r²SCAN gives CaZn₂Ga₃ in P6/mmm a magnitude of the Zn quadrupole coupling constant of 10.2 MHz, a highest zero-field quadrupole resonance frequency of the Zn nuclei of 3.07 MHz, an electric field gradient Vzz at Ga of -2.59 ×10²¹ V/m², a Ga quadrupolar asymmetry parameter ηQ of 0.79, a magnitude of the Ga quadrupole coupling constant of 10.7 MHz and a highest zero-field quadrupole resonance frequency of the Ga nuclei of 5.87 MHz.
r2SCAN+U gives K3TlCo2F9 in P-3m1 an effective hole mass parallel to the ab plane of 7.2 mₑ.